{"formula": "BaAl2O(BO3)2", "sg": "R32", "xc": "HSE", "unit cell volume (hexagonal axes) [Å³]": 535.7, "number of formula units Z": 3, "volume per atom [Å³]": 14.88}
{"formula": "PaRu2Sc", "sg": "#225", "xc": "r²SCAN", "unit cell volume [Å³]": 293.6, "number of atoms in the cell": 16}
{"formula": "nickel monoaluminide (NiAl)", "sg": "#166", "xc": "MACE-MPA-0 (machine-learned potential)", "unit cell volume (hexagonal axes) [Å³]": 74.73, "number of atoms in the cell": 6, "volume per atom [Å³]": 12.45}
{"formula": "Al4InP3Se3", "sg": "Pmm2", "xc": "SCAN+rVV10", "unit cell volume [Å³]": 255.8, "number of atoms in the cell": 11}
{"formula": "elemental silicon (Si)", "sg": "#221", "xc": "AM05", "unit cell volume (1 atom) [Å³]": 15.69}
{"formula": "Al3Gd6Zn", "sg": "#35", "xc": "GGA-PBE", "unit cell volume [Å³]": 1053, "number of atoms in the cell": 40}
{"formula": "Ge3Sn", "sg": "#156", "xc": "PET-OMAD-S (machine-learned potential)", "unit cell volume (8 atoms) [Å³]": 205.3}
{"formula": "N3Ta2V", "sg": "#187", "xc": "LDA", "unit cell volume [Å³]": 58.18, "number of atoms in the cell": 6}
{"formula": "HfN4Nb2Ta", "sg": "#99", "xc": "r²SCAN", "unit cell volume (8 atoms) [Å³]": 87.45}
{"formula": "Ga5AlAs4Bi2", "sg": "P3m1", "xc": "PET-OMAD-S (machine-learned potential)", "unit cell volume (12 atoms) [Å³]": 305.6, "volume per atom [Å³]": 25.46}
{"formula": "CdHgS2", "sg": "#160", "xc": "SevenNet-l3i5 (machine-learned potential)", "unit cell volume (hexagonal axes) [Å³]": 320.4, "number of atoms in the cell": 12, "volume per atom [Å³]": 26.70}
{"formula": "BaH6OsSr", "sg": "#216", "xc": "r²SCAN", "unit cell volume [Å³]": 484.8, "number of formula units Z": 4}
{"formula": "elemental sulfur (S)", "sg": "#221", "xc": "r²SCAN+D3(BJ)", "unit cell volume (1 atom) [Å³]": 16.66, "volume per atom [Å³]": 16.66}
{"formula": "C2MoNb", "sg": "#25", "xc": "LDA", "unit cell volume (4 atoms) [Å³]": 42.50}
{"formula": "CdPbS4Sn2", "sg": "#139", "xc": "AM05", "unit cell volume (Z = 2) [Å³]": 379.7}
{"formula": "CCr2PrSi2", "sg": "#123", "xc": "r²SCAN", "unit cell volume [Å³]": 88.20, "number of atoms in the cell": 6}